DFT results

We ran PBEsol on CrCuPt6 (Fm-3m, #225) and found that its spin polarization near the Fermi level is 20.14 %, its Hill shear modulus is 109.9 GPa, its Hill-averaged Young's modulus is 289.2 GPa, its elastic stiffness constant C11 is 368.4 GPa, its elastic stiffness constant C12 is 208.3 GPa and its elastic stiffness constant C44 is 135.9 GPa. When Ca2O4Pd (Cmmm, #65) is calculated with M06-SX, the theoretical direct band gap is 3.650 eV. When Sn4SeS3 (Pm) is calculated with r2SCAN+rVV10 and r2SCAN, the position of the strongest Raman peak is 145 cm⁻¹, the percent area of the most intense Raman band is 17, the Raman scattering efficiency S of the strongest mode is 16000 ×10⁻⁹ per cm per sr, the spectrally integrated Raman efficiency (all bands) is 95000 ×10⁻⁹ per cm per sr and the isotropic average of the electronic dielectric tensor is 13.14. When a neutral Ca vacancy in Ca2Rh3As (R-3m) (24-atom cell) is calculated with r2SCAN, the density of states within about 0.4 eV of the Fermi energy is 0.563 states/eV per atom. We ran r2SCAN on Mn3Ta2Zr (P4/mmm, #123) and found that its modulus of the Mn atomic spin moment with SO coupling is 0.29 Bohr magnetons and its total spin moment M_spin with spin–orbit coupling (SOC) is 0.42 μB per formula unit. When TlPrMo2O8 (P4/nnc) (at 300 K) is calculated with r2SCAN, the lattice thermal conductivity is 1.1 W m-1 K-1, the κ_L (isotopically pure) is 1.2 W m-1 K-1, the lattice thermal conductivity of a polycrystal with 100 nm grains is 1.1 W m-1 K-1, the lattice contribution to the thermal diffusivity is 0.57 mm²/s, the C_V per unit volume is 2.00 MJ/(m³ K) and the heat-capacity-weighted mean anharmonic linewidth relative to frequency (%) is 4.3. We ran r2SCAN shifted to the HSE06 gap on CsNpO6V (Imma, #74) and found that its a-axis refractive index at 589 nm is 2.87, its real part of the refractive index for E ∥ b at 589 nm is 2.60 and its index of refraction for c-polarized light (589 nm) is 2.65. We ran r2SCAN on Co2MoGa (Fm-3m) and found that its Co 3d projected DOS at the Fermi level (states/eV per Co atom) is 0.34, its Mo 4d projected DOS at the Fermi level (states/eV per Mo atom) is 1.82, its Ga 4s projected DOS at the Fermi level (states/eV per Ga atom) is 0.025 and its Ga 4p projected DOS at the Fermi level (states/eV per Ga atom) is 0.090.